Computed values

| Compound | Space group | System | Theory | Remark | Magnetic moment per atom [μB per atom] |
|---|---|---|---|---|---|
| monoclinic intermetallic Hf$_{3}$FeCo$_{2}$Pt$_{6}$ | C2/m, monoclinic | - | optB88-vdW | - | 0.30 |
| monoclinic rubidium silver fluoride (Rb$_{3}$AgF$_{6}$) | P2$_{1}$/c, monoclinic | - | r2SCAN | - | 0.00 |
| monoclinic intermetallic Ba$_{8}$Rh$_{3}$Au$_{2}$ | C2/m, monoclinic | - | r2SCAN | - | 0.05 |
| LiSnSe2 | Cm | - | HSE06 | - | 0.00 |
| tetragonal calcium mercury tin phosphide (CaHgSn$_{2}$P$_{4}$) | I$\bar{4}$, tetragonal | - | r2SCAN+rVV10 | - | 0.00 |
| triclinic lead actinium silver fluoride (PbAcAg$_{2}$F$_{8}$) | P$\bar{1}$, triclinic | - | r2SCAN | - | 0.08 |
| orthorhombic OsF$_{2}$I$_{2}$ | Cmmm, orthorhombic | - | vdW-DF2 | - | 0.00 |
| monoclinic Gd$_{2}$Ta$_{2}$O$_{7}$Cl$_{2}$ | C2/m, monoclinic | - | r2SCAN | - | 0.00 |
| orthorhombic Cu$_{2}$MnTiS$_{2}$Se$_{2}$ | Fmm2, orthorhombic | - | PBEsol | not the ground state | 0.62 |
| Ti2Au2Ga | Cmmm | - | r2SCAN | - | 0.00 |
| trigonal indium tungsten oxide (InWO) | P$\bar{3}$, trigonal | - | r2SCAN+rVV10 | - | 0.00 |
| Li2FeV(PO4)2F2 | P-1 | - | r2SCAN+U | - | 0.00 |
| rhombohedral strontium magnesium thorium fluoride (Sr$_{6}$MgTh$_{6}$F$_{30}$) | R$\bar{3}$, rhombohedral | - | r2SCAN+rVV10 | - | 0.00 |
| tetragonal thallium indium gallium nitride (TlInGa$_{2}$N$_{4}$) | I$\bar{4}$2m, tetragonal | - | r2SCAN | - | 0.00 |
| monoclinic intermetallic MnCoNiAu$_{6}$ | Cm, monoclinic | - | HSE06 | doubtful: the cells may be in different spin or electronic states, so their differences needn't come from the stated change | 0.89 |
| tetragonal intermetallic Sc$_{2}$CrNi$_{9}$ | P4/mmm, tetragonal | - | PBEsol+SOC | - | 0.07 |
| Y5Ir4Cu | P4/mmm | - | r2SCAN | - | 0.00 |
| monoclinic ordered Rb$_{0.5}$Na$_{0.5}$CoCl$_{3}$ | C2/c, monoclinic | - | r2SCAN+U+rVV10 | - | 0.00 |
| cubic SrVO$_{3}$ | Pm$\bar{3}$m, cubic | shear strain of +2.25% between the [110] and [001] directions | LDA | doubtful: the k-mesh, or the interpolation on it, may be too coarse | 0.06 |
| monoclinic barium gadolinium molybdenum oxide (Ba$_{2}$GdMoO$_{6}$) | C2/m, monoclinic | - | r2SCAN+U | - | 0.00 |
| CuNiO2 | C2/m | - | PBEsol | - | 0.00 |
| orthorhombic aluminum vanadium oxide (Al$_{4}$VO$_{7}$) | Cmcm, orthorhombic | - | r2SCAN+U | - | 0.00 |
| CuAg | Pm-3m | - | r2SCAN | - | 0.00 |
| rhombohedral Ge$_{3}$Te$_{4}$ | R$\bar{3}$m, rhombohedral | - | r2SCAN+rVV10 | - | 0.00 |
| rhombohedral intermetallic Fe$_{6}$CoPt | R$\bar{3}$m, rhombohedral | - | r2SCAN | - | 2.40 |
| orthorhombic niobium germanide (Nb$_{4}$Ge$_{3}$) | Pnma, orthorhombic | - | r2SCAN | - | 0.00 |
| monoclinic LaAsO | C2/m, monoclinic | - | r2SCAN | - | 0.00 |
| tetragonal EuMo$_{2}$Ge$_{2}$N | P4/mmm, tetragonal | - | r2SCAN | - | 1.07 |
| tetragonal intermetallic W$_{8}$CoNi | P4/m, tetragonal | (1,1) superlattice | PBEsol | - | 0.17 |
| orthorhombic intermetallic Fe$_{6}$Co$_{2}$Pt$_{3}$Ni | Amm2, orthorhombic | biaxially strained by +1.5% in the (100) plane | PBEsol | - | 1.75 |
| tetragonal ZrNi$_{2}$BeBC | I4mm, tetragonal | - | r2SCAN | - | 0.00 |
| cubic copper gallium oxide (Cu$_{6}$GaO$_{8}$) | Fm$\bar{3}$m, cubic | - | r2SCAN | - | 0.07 |